crystal	space group	method	remark	result
KLaPdO3	C2/m	r²SCAN+rVV10	-	volume of the conventional unit cell 377.3 Å³; number of formula units Z 4
Cu2CdSnSSe3	Cm	HSE	-	volume of the unit cell 383.6 Å³; number of atoms in the cell 16
Ca2Fe7O11	C2/m	r²SCAN	-	unit cell volume (Z = 2) 418.4 Å³
AgBGeO4	I-4	HSE	-	unit cell volume 167.9 Å³; number of formula units Z 2
SiGe	C2/m	GFN1-xTB (tight binding)	-	unit cell volume 370.2 Å³; number of formula units Z 8; volume per atom 23.14 Å³
L10 PdAu	P4/mmm	CHGNet 0.3.0 (machine-learned potential)	-	conventional cell volume (Z = 1) 33.49 Å³; volume per atom 16.75 Å³
NbW	Cmmm	r²SCAN	-	volume of the conventional unit cell (Z = 2) 67.06 Å³
Sn2SeCTe5	P3m1	rVV10	-	unit cell volume (9 atoms) 264.9 Å³
BiAuOTe	P4/nmm	r²SCAN	-	unit cell volume 168.5 Å³; number of formula units Z 2
AgTe3I	Pmna	r²SCAN+rVV10	-	conventional cell volume 682.2 Å³; number of atoms in the cell 20; volume per atom 34.11 Å³
Pd3Pt	I4/mmm	r²SCAN+SOC	-	unit cell volume (Z = 2) 119.8 Å³
HgMg3S3Te	R3m	PBEsol+D3	-	cell volume V (hexagonal axes) 605.2 Å³; number of formula units Z 3
Fe3Ir	R-3m	SevenNet-l3i5 (machine-learned potential)	-	cell volume V (hexagonal axes, Z = 3) 142.5 Å³
CaCuMnTe3	P21/m	r²SCAN+rVV10	-	unit cell volume 305.4 Å³; number of atoms in the cell 12
YSb3Te6	R3m	r²SCAN+D4	-	conventional cell volume (hexagonal axes) 1002 Å³; number of formula units Z 3
Cu6InSn	P-6m2	SevenNet-l3i5 (machine-learned potential)	-	unit cell volume 115.0 Å³; number of atoms in the cell 8
ZnIn2SiAs4	I-42m	r²SCAN	-	volume of the conventional unit cell 397.1 Å³; number of formula units Z 2
ZnIn2SnN4	Pm	r²SCAN	-	cell volume V (16 atoms) 233.8 Å³
FeCo4Ni3	P-4m2	MACE-MPA-0 (machine-learned potential)	-	volume of the unit cell 88.67 Å³; number of formula units Z 1
BTaO4	F-43m	MS0	-	volume of the conventional unit cell (24 atoms) 437.1 Å³
TiFeBC	P4/nmm	MACE-MPA-0 (machine-learned potential)	not the ground state	unit cell volume 75.75 Å³; number of atoms in the cell 8; volume per atom 9.469 Å³
Cs3KAg2SbAs	Pm	r²SCAN+SOC	-	unit cell volume (8 atoms) 303.7 Å³
La2MnRh4Ge3	P-4m2	r²SCAN	-	conventional cell volume 185.9 Å³; number of formula units Z 1
SrPr3IrP3	R-3m	GGA-PBEsol	-	cell volume V (hexagonal axes) 1312 Å³; number of formula units Z 6
B6N5Sb	Pmm2	GFN1-xTB (tight binding)	-	unit cell volume 90.92 Å³; number of formula units Z 1
IrSn2	Fm-3m	r²SCAN	-	unit cell volume (Z = 4) 258.3 Å³
ZnIrCl6	R-3	GGA-PBEsol	-	unit cell volume (hexagonal axes) 486.0 Å³; number of atoms in the cell 24
Hg3ZnSTe3	R3m	HSE	-	unit-cell volume (hexagonal axes) 747.9 Å³; number of formula units Z 3
CdHgC4N4Se3S	P1	r²SCANh	-	cell volume V 315.9 Å³; number of formula units Z 1; volume per atom 22.56 Å³
Li2GeTeO6	R3	SevenNet-l3i5 (machine-learned potential)	-	unit-cell volume (hexagonal axes, Z = 3) 294.1 Å³
Ba3FeO5	I4/mcm	GGA-PBE	-	volume of the unit cell 632.9 Å³; number of atoms in the cell 36; volume per atom 17.58 Å³
La2RhPtGa6	Amm2	HSE	-	cell volume V (Z = 2) 400.8 Å³